Simulation summary

At the vdW-DF3-opt2 level, BaSrNiH₄ in Cmcm shows a volume of the conventional unit cell of 431.4 Å³ and a number of formula units Z of 4.
According to r2SCAN+rVV10, KTlCd2Cl6 in C2/c has a volume of the conventional unit cell (40 atoms) of 1106 Å³.
According to GGA-PBEsol, HgZn₄Te₅ in Imm2 has a volume of the conventional unit cell of 581.9 Å³ and a number of formula units Z of 2.
According to r²SCAN, Th5AlSi2 in I4/mcm has a volume of the conventional unit cell (Z = 4) of 865.0 Å³.
At the WC level, InGa3NAs3 in Pm shows a volume of the conventional unit cell (Z = 1) of 167.9 Å³ and a volume per atom of 20.98 Å³.
At the GGA-PBE level, Sc₂VSi₂ in C2/m shows a volume of the conventional unit cell (Z = 4) of 353.6 Å³.
According to r²SCAN, PdAu3H in P4/nmm has a volume of the conventional unit cell (Z = 2) of 140.7 Å³ and a volume per atom of 14.07 Å³.
According to r²SCAN, AuCu3-type YPt₃ has a volume of the conventional unit cell (4 atoms) of 68.76 Å³.
According to DFT-LDA, Cu₂GaAlSe₄ in I-4 has a volume of the conventional unit cell of 333.6 Å³ and a number of formula units Z of 2.
At the DFT-LDA level, CsTlBi₂O₄ in C2 (remark: doubtful: it relaxed to a cell whose proportions differ from the given one's by over 8%) shows a volume of the conventional unit cell of 351.4 Å³ and a number of atoms in the cell of 16.
At the r²SCAN level, CoNiB₂ in Pm shows a volume of the conventional unit cell (4 atoms) of 31.02 Å³.
At the r²SCAN level, Zr2Pt9In in P4/mmm shows a volume of the conventional unit cell of 194.8 Å³ and a number of formula units Z of 1.